First-principles data

With r2SCAN+rVV10, we obtain for Cs2NaCaCl5 [Cmc21] an electron effective mass of 0.64 m_e.

Calculations on Zn2GaV3O8 [R-3] (at 600 K) with r2SCAN+U yield an a-axis phonon thermal conductivity κ_ph of 10 W/m-K, a b-axis lattice thermal conductivity of 10 W/m-K and a c-axis lattice thermal conductivity of 11 W/m-K.